{"formula": "monoclinic Rb2WO4", "sg": "C2/m, No. 12", "xc": "derived from the RPA on the volume (on r2SCAN's orbitals)", "ρ_RPA [g/cc]": 5.02}